{"compound": "InScSr2Te5", "space_group": "Cmc2_1, no. 36", "method": "HSE06", "calculated minimum vertical gap between the valence and conduction bands [eV]": 1.61, "calculated fundamental gap including spin–orbit effects [eV]": 1.28, "calculated minimum direct band gap with spin-orbit coupling [eV]": 1.38}
{"compound": "GaFeNaH6", "space_group": "P312, no. 149", "method": "HSE06", "calculated minimum vertical gap between the valence and conduction bands [eV]": 3.44, "calculated fundamental gap including spin–orbit effects [eV]": 3.40}